KHS (P2₁/m) by r2SCAN+rVV10 -> mass density 1.78 g/cc, energy relative to competing phases -173 meV per atom, cohesive energy of the solid 3.03 eV per atom; vs experiment: KHS (R-3m): density 1.68 g/cm³
TlPb₂Ta₃O₁₀ (Cmcm) by r2SCAN -> mass density 9.95 g/cc, energy relative to competing phases 55 meV per atom, cohesive energy of the solid 6.21 eV per atom
MnIrPt (I4mm) by r2SCAN -> mass density 17.20 g/cc, energy relative to competing phases 157 meV per atom, cohesive energy of the solid 5.69 eV per atom, DOS at the Fermi level 0.83 per eV per atom
CaCo₂MnO₆ (Cmcm) by r2SCAN+U -> mass density 4.55 g/cc, energy relative to competing phases -20 meV per atom
K₂PbH₂S₃ (P1) by r2SCAN -> mass density 3.29 g/cc, energy relative to competing phases 24 meV per atom, cohesive energy of the solid 3.08 eV per atom
SrSnN₂ (R3̄m) by r2SCAN -> mass density 6.74 g/cc, energy relative to competing phases 81 meV per atom, cohesive energy of the solid 4.07 eV per atom
NaAgF₂ (Pmmn) by r2SCAN -> mass density 5.27 g/cc, energy relative to competing phases 35 meV per atom, cohesive energy of the solid 3.45 eV per atom
MgPtIn (F-43m) by r2SCAN -> mass density 8.79 g/cc, cohesive energy of the solid 3.94 eV per atom, DOS at the Fermi level 0.43 per eV per atom
(H₃O)UO₂(PO₄)·3H₂O (P2₁) by r2SCAN+rVV10 -> mass density 3.49 g/cc, energy relative to competing phases -14 meV per atom, cohesive energy of the solid 4.53 eV per atom; vs experiment: (H3O)2(UO2)2(PO4)2(H2O)6 (chernikovite, P4/nmm): density 3.259 g/cm³ (natural samples)
Li₅Cu₃Re₈O₃₂ (P2/m) by r2SCAN -> mass density 5.75 g/cc, energy relative to competing phases 13 meV per atom, cohesive energy of the solid 5.33 eV per atom
LiNiGaF₆ (P4₂nm) by r2SCAN -> mass density 4.37 g/cc, energy relative to competing phases -11 meV per atom, cohesive energy of the solid 4.37 eV per atom
RaSnS₂ (C2/m) by r2SCAN+rVV10 -> mass density 5.45 g/cc, cohesive energy of the solid 4.25 eV per atom